Computed values

AlSc<sub>6</sub>Bi<sub>17</sub>O<sub>36</sub> [#1] / r2SCANh / cell volume (Z = 1) 933.6 Å³
V<sub>2</sub>HfN [#129] / PBEsol / cell volume (Z = 2) 100.1 Å³
MgCu<sub>4</sub>Zr [#216] / r2SCAN / cell volume (Z = 4) 343.7 Å³ / volume per atom 14.32 Å³
Ga<sub>3</sub>YN<sub>4</sub> [#156] / PBE / cell volume 108.7 Å³ / number of atoms in the cell 8
C3H8NaO6P [P21/c] / r2SCAN+rVV10 / cell volume (Z = 4) 692.4 Å³
CuAg<sub>4</sub>Mg<sub>5</sub> [#123] / PBEsol / cell volume 171.6 Å³ / number of formula units Z 1
SiC [#119] / PET-OMAD-S (machine-learned potential) / cell volume (Z = 10) 213.6 Å³
CrAl7 [Cmmm] / r2SCAN / cell volume (Z = 2) 247.8 Å³ / volume per atom 15.49 Å³
Ir<sub>5</sub>VTi<sub>6</sub> [#71] / r2SCAN / cell volume 353.3 Å³ / number of atoms in the cell 24
orthorhombic ZrCaO<sub>3</sub> / SevenNet-0 (machine-learned potential) / cell volume (Z = 4) 266.5 Å³
GaV<sub>3</sub>N [#63] / SevenNet-l3i5 (machine-learned potential) / cell volume 241.6 Å³ / number of formula units Z 4
GaScN<sub>2</sub> [#166] / PBEsol / cell volume (hexagonal axes, 12 atoms) 123.6 Å³
bcc Li / HSE06 / cell volume 41.42 Å³ / number of atoms in the cell 2 / volume per atom 20.71 Å³
LaCl<sub>2</sub>Br [#166] / LDA / cell volume (hexagonal axes) 621.8 Å³ / number of atoms in the cell 24
L12 ZnPt<sub>3</sub> / rev-vdW-DF2 / cell volume (4 atoms) 60.02 Å³
ScGe<sub>2</sub> [#63] / r2SCAN / cell volume 220.8 Å³ / number of atoms in the cell 12
V<sub>2</sub>CeNa<sub>3</sub>Se<sub>6</sub> [#12] / r2SCAN / cell volume (Z = 2) 548.9 Å³
Al<sub>2</sub>Ga<sub>2</sub>N<sub>3</sub>As [#8] / PBEsol / cell volume 216.1 Å³ / number of formula units Z 2
Li<sub>2</sub>NaPH<sub>2</sub> [#26] / r2SCAN+rVV10 / cell volume 154.4 Å³ / number of formula units Z 2 / volume per atom 12.87 Å³
Sr<sub>3</sub>SiC<sub>2</sub>O<sub>4</sub> [#62] / r2SCAN / cell volume (Z = 4) 720.4 Å³
Co<sub>2</sub>Zr<sub>2</sub>MgSi<sub>3</sub> [#63] / r2SCAN / cell volume (32 atoms) 490.6 Å³
Sn3GeSi2 [P3m1] / GFN1-xTB (tight binding) / cell volume 166.2 Å³ / number of atoms in the cell 6
La<sub>2</sub>SrS<sub>2</sub>H<sub>4</sub> [#139] / r2SCAN / cell volume 317.2 Å³ / number of atoms in the cell 18
IrTeBr [P3m1] / HSE06+D3(BJ) / cell volume (3 atoms) 70.92 Å³
Sc<sub>5</sub>YN<sub>6</sub> [#164] / LDA / cell volume (Z = 1) 136.8 Å³
HgGeMoBr<sub>6</sub> [#2] / r2SCAN+rVV10 / cell volume (Z = 8) 2142 Å³
ZnIr<sub>3</sub>Ru<sub>2</sub> [#123] / PET-OMat-S (machine-learned potential) / cell volume (Z = 1) 85.22 Å³ / volume per atom 14.20 Å³
Ge<sub>2</sub>Sc<sub>2</sub>Te<sub>5</sub> [#164] / rVV10 / cell volume 267.9 Å³ / number of formula units Z 1
Ag<sub>3</sub>Cr(NH<sub>3</sub>)<sub>6</sub>(CN)<sub>6</sub>·2H<sub>2</sub>O [#2] / r2SCAN+rVV10 / cell volume 463.2 Å³ / number of atoms in the cell 46
Au4Li [I4/mmm] / r2SCAN+D4+SOC / cell volume (Z = 2) 162.3 Å³
Mn2TiSi [Fm-3m] / r2SCAN / cell volume (16 atoms) 190.7 Å³
Zr<sub>4</sub>Hf<sub>2</sub>Mg<sub>3</sub>Li<sub>6</sub>N<sub>12</sub> [#12] / r2SCAN / cell volume 573.5 Å³ / number of atoms in the cell 54 / volume per atom 10.62 Å³